Calculations on MoCo10B3 (Fm-3m) with r2SCAN meta-GGA yield an electronic DOS at the Fermi energy of 0.53 per eV per atom.

Calculations on Ta5Au (Cmmm) with r2SCAN meta-GGA yield a B_0 of 209 GPa.